DFT results

- Ni7Pt3 [C2/m]: r2SCAN volume of the conventional unit cell 243.0 Å³, number of atoms in the cell 20
- Ge2Si5C [Cmm2]: r2SCAN volume of the conventional unit cell 287.9 Å³, number of formula units Z 2
- MgCrO4 [Cmcm]: r²SCAN+U volume of the conventional unit cell (24 atoms) 289.4 Å³
- MgZn2O3 [Immm]: PBEsol volume of the conventional unit cell (Z = 2) 115.4 Å³
- TiGe [Cmcm]: r2SCAN volume of the conventional unit cell 127.8 Å³, number of formula units Z 4
- Ge3As4 [P31c]: MACE-MPA-0 (machine-learned potential) volume of the conventional unit cell 708.8 Å³, number of formula units Z 4
- Hf3ZrO8 [P-4m2]: PBEsol volume of the conventional unit cell 131.0 Å³, number of formula units Z 1
- Bi6WO12 [R-3]: r2SCAN volume of the conventional unit cell (hexagonal axes, 57 atoms) 880.4 Å³
- Ag5SbSe4 [C2/m]: PET-MAD-S 1.6 (machine-learned potential) volume of the conventional unit cell (20 atoms) 447.9 Å³
- K2HgO2 [I4/mmm]: PBE+D3 volume of the conventional unit cell 218.6 Å³, number of atoms in the cell 10
- CaNiF6 [R-3]: r2SCAN volume of the conventional unit cell (hexagonal axes) 306.2 Å³, number of formula units Z 3
- AlSb: SCAN volume of the conventional unit cell (8 atoms) 235.2 Å³
- CrSe2 [Pa-3]: PBEsol volume of the conventional unit cell (Z = 4) 213.6 Å³
- HgIr2O6 [C2/m]: r2SCAN volume of the conventional unit cell (18 atoms) 229.0 Å³
- TiAg [P-3m1]: r2SCAN volume of the conventional unit cell 69.48 Å³, number of formula units Z 2
- PtSbAs [P21/c]: PBEsol volume of the conventional unit cell 250.8 Å³, number of formula units Z 4, volume per atom 20.90 Å³
- PtBrCl2 [C2/c]: PET-OMat-S+D3(BJ) (machine-learned potential) volume of the conventional unit cell 774.4 Å³, number of atoms in the cell 32
- In3Al2P4Sb [Imm2]: HSE06 volume of the conventional unit cell 502.1 Å³, number of atoms in the cell 20, volume per atom 25.11 Å³
- VW4Ir5 [P4/mmm]: r2SCAN volume of the conventional unit cell (10 atoms) 146.5 Å³
- SnSiWO6 [R3]: PBE volume of the conventional unit cell (hexagonal axes) 360.1 Å³, number of formula units Z 3
- V3Sn [Cmcm]: r2SCAN volume of the conventional unit cell (Z = 4) 247.7 Å³
- Pb2CdSn2S5 [R-3m]: SevenNet-l3i5 (machine-learned potential) volume of the conventional unit cell (hexagonal axes) 747.3 Å³, number of formula units Z 3
- Pd3Si4 [R-3m]: r2SCAN volume of the conventional unit cell (hexagonal axes) 330.9 Å³, number of formula units Z 3
- Al2Si2S3O3 [P1]: SevenNet-0 (machine-learned potential) volume of the conventional unit cell (10 atoms) 147.6 Å³
- BaYZn3GaO7 [P63mc]: r2SCAN volume of the conventional unit cell (Z = 2) 358.3 Å³
- CoPdSi2 [P21]: MACE-MPA-0 (machine-learned potential) volume of the conventional unit cell 98.81 Å³, number of formula units Z 2
- zinc-blende ZnS [F-43m]: PET-OMAD-S (machine-learned potential) volume of the conventional unit cell 153.8 Å³, number of formula units Z 4
- CsAuHg [Cmcm]: r2SCAN volume of the conventional unit cell 451.1 Å³, number of atoms in the cell 12
- L21 Co2FeAl: PBEsol volume of the conventional unit cell (Z = 4) 179.6 Å³
- CaCuMn2O6 [C2/m]: r²SCAN+U volume of the conventional unit cell (Z = 2) 242.0 Å³
- 1T-PtSe2: r²SCAN+rVV10 (remark: doubtful: it relaxed to a cell whose proportions differ from the given one's by over 8%) volume of the conventional unit cell 63.81 Å³, number of atoms in the cell 3
- Zr2N2Se [P63/mmc]: r2SCAN volume of the conventional unit cell 153.2 Å³, number of atoms in the cell 10